According to r2SCAN, Cu3Mn2In3Te8 (space group C2) has a unit cell volume of 979.8 Å³, a number of atoms in the cell of 32 and a volume per atom of 30.62 Å³.
At the r2SCAN level, TiWC2 (space group P4/mmm) shows a volume of the unit cell (Z = 1) of 40.64 Å³ and a volume per atom of 10.16 Å³.
According to PET-OMat-S (machine-learned potential), Nb3Co3SnGeSi2 (space group Pm) has a volume of the unit cell (10 atoms) of 157.6 Å³.
At the PET-OMAD-S (machine-learned potential) level, NaPt3Al (space group P6/mmm) shows a conventional cell volume of 168.1 Å³ and a number of atoms in the cell of 10.
At the MACE-MPA-0 (machine-learned potential) level, Cd6SO5 (space group R3) shows a unit-cell volume (hexagonal axes) of 654.0 Å³, a number of atoms in the cell of 36 and a volume per atom of 18.17 Å³.
At the PET-OMat-S+D3(BJ) (machine-learned potential) level, RbVBr6 (space group F-43m) shows a volume of the unit cell of 1068 Å³ and a number of formula units Z of 4.
According to PBEsol, ordered Ga0.5Al0.5As (space group Imm2) has a unit cell volume (16 atoms) of 296.1 Å³.
At the r²SCAN+rVV10 level, dithallium oxide (space group P-3m1) shows a volume of the unit cell of 68.70 Å³ and a number of atoms in the cell of 3.
At the r²SCAN+rVV10 level, Tl5Be3F11 (space group P3m1) shows a cell volume (Z = 1) of 317.3 Å³ and a volume per atom of 16.70 Å³.
At the PET-OMat-S (machine-learned potential) level, Mg2ZnS2Te (space group Cmc21) shows a unit cell volume (Z = 4) of 605.0 Å³.
According to PBE, RbAg2Cu2Se2S (space group Cmcm) has a unit-cell volume (Z = 4) of 782.4 Å³.
At the PET-OMat-S+D3(BJ) (machine-learned potential) level, InGa5Te3Se3 (space group Cm) shows a unit cell volume (24 atoms) of 670.2 Å³.